First-principles data

r2SCAN with HSE06 band edges gives largely disordered Al3Pt on amorphous ZrO2 with 4.5 O/nm² between them (remark: a learned potential made the glass; doubtful) a hole barrier of 4.298 eV.